Simulation summary

* tetragonal Mg6CdZnO8 [P4/mmm, tetragonal], interstitial hydrogen atom, in the growth that favours it most: r2SCAN with HSE06 band edges defect formation enthalpy with the Fermi energy at midgap 2.10 eV
* TiCo3Al2 [P4/mmm]: PBEsol magnetic moment 0.07 Bohr magnetons per atom
* orthorhombic LaIr2Si4 [Pnma, orthorhombic]: r2SCAN atomic volume 16.6 Å³ per atom
* CsTl4Cl5 [Immm]: r2SCAN+rVV10 splitting of the top two valence bands 0.23 eV